Simulation summary

Formula	Space group	Functional	Result
La2Pd4AlGe3	P-4m2	r2SCAN	interband contribution to ε$_2$ at 3 eV 7.1; interband contribution to ε$_2$ at 5 eV 7.6
Nb$_2$Cu$_2$GeSi	P4mm	r2SCAN	interband contribution to ε$_2$ at 0.5 eV 55; interband contribution to ε$_2$ at 0.75 eV 49; interband contribution to ε$_2$ at 1 eV 40; interband contribution to ε$_2$ at 1.25 eV 35; interband contribution to ε$_2$ at 1.5 eV 25; interband contribution to ε$_2$ at 2 eV 22
SrCu$_4$Si$_2$	I4/mcm	r2SCAN	interband contribution to ε$_2$ at 0.5 eV 35; interband contribution to ε$_2$ at 0.75 eV 21; interband contribution to ε$_2$ at 1 eV 16; interband contribution to ε$_2$ at 1.25 eV 10; interband contribution to ε$_2$ at 1.5 eV 9.7; interband contribution to ε$_2$ at 2 eV 9.8
NiRh4CuGa2	P4/mmm	r2SCAN	interband contribution to ε$_2$ at 0.5 eV 36; interband contribution to ε$_2$ at 0.75 eV 42; interband contribution to ε$_2$ at 1 eV 36; interband contribution to ε$_2$ at 1.25 eV 31; interband contribution to ε$_2$ at 1.5 eV 30; interband contribution to ε$_2$ at 2 eV 24
La$_8$As$_3$Se$_4$S	R$\bar{3}$m	r²SCAN+rVV10	interband contribution to ε$_2$ at 0.5 eV 13; interband contribution to ε$_2$ at 0.75 eV 3.0; interband contribution to ε$_2$ at 1 eV 1.2; interband contribution to ε$_2$ at 1.25 eV 0.76; interband contribution to ε$_2$ at 1.5 eV 0.65; interband contribution to ε$_2$ at 2 eV 1.2
CaPtGeSi$_2$	I4mm	r2SCAN	interband contribution to ε$_2$ at 0.5 eV 36; interband contribution to ε$_2$ at 0.75 eV 62; interband contribution to ε$_2$ at 1 eV 41; interband contribution to ε$_2$ at 1.25 eV 35; interband contribution to ε$_2$ at 1.5 eV 20; interband contribution to ε$_2$ at 2 eV 13
Ti$_4$Mn$_5$Al	P4/mmm	r2SCAN	interband contribution to ε$_2$ at 3 eV 18; interband contribution to ε$_2$ at 5 eV 9.7
Ba2Ag3InAl4	P-4m2	r2SCAN	interband contribution to ε$_2$ at 0.5 eV 82; interband contribution to ε$_2$ at 0.75 eV 43; interband contribution to ε$_2$ at 1 eV 27; interband contribution to ε$_2$ at 1.25 eV 20; interband contribution to ε$_2$ at 1.5 eV 21; interband contribution to ε$_2$ at 2 eV 15
CuAuGa	Ama2	r2SCAN	interband contribution to ε$_2$ at 0.5 eV 41; interband contribution to ε$_2$ at 0.75 eV 42; interband contribution to ε$_2$ at 1 eV 44; interband contribution to ε$_2$ at 1.25 eV 29; interband contribution to ε$_2$ at 1.5 eV 22; interband contribution to ε$_2$ at 2 eV 15
Zr$_6$AgTe$_2$	P$\bar{6}$2m	r2SCAN	interband contribution to ε$_2$ at 3 eV 13; interband contribution to ε$_2$ at 5 eV 8.2
SrIrGe	P$\bar{6}$m2	r2SCAN	interband contribution to ε$_2$ at 0.5 eV 29; interband contribution to ε$_2$ at 0.75 eV 9.4; interband contribution to ε$_2$ at 1 eV 4.7; interband contribution to ε$_2$ at 1.25 eV 3.3; interband contribution to ε$_2$ at 1.5 eV 9.0; interband contribution to ε$_2$ at 2 eV 14
Cr$_4$RhIr	F$\bar{4}$3m	r2SCAN	interband contribution to ε$_2$ at 3 eV 24; interband contribution to ε$_2$ at 5 eV 13